r²SCAN gives Ba4Ru3TaO12 (R-3m) an electron effective mass m_n* (density of states) of 7.8 m_0, a CB effective density of states at 300 K of 5.4e+20 cm⁻³, a splitting between the lowest CB and the next like-spin CB of 0.04 eV, an effective mass of holes of 7.2 m_0, a hole density-of-states effective mass of 7.8 m_0 and an effective density of states in the valence band at 300 K of 5.5e+20 cm⁻³.

r²SCAN predicts that Rb4SrNp3O12 (#229) has an electron effective mass m_n* (density of states) of 6.0 m_0, a CB effective density of states at 300 K of 3.7e+20 cm⁻³, a splitting between the lowest CB and the next like-spin CB of 0.00 eV, a hole density-of-states effective mass of 47 m_0, an effective density of states in the valence band at 300 K of 8.2e+21 cm⁻³ and a splitting between the top valence band and the next same-spin band of 0.00 eV.